Simulation summary

Calculations on NaCu3MnS4 [#215] with DFT (r2SCAN) yield an absorption of a small sphere in water (400 to 700 nm) of 10 μm²/μm³ and an absorption of a small sphere in water (700 to 1350 nm) of 11 μm²/μm³. Calculations on InSnSb [Cm] with r²SCAN+rVV10 yield an absorption of a small sphere in water (400 to 700 nm) of 7.8 μm²/μm³ and an absorption of a small sphere in water (700 to 1350 nm) of 2.2 μm²/μm³.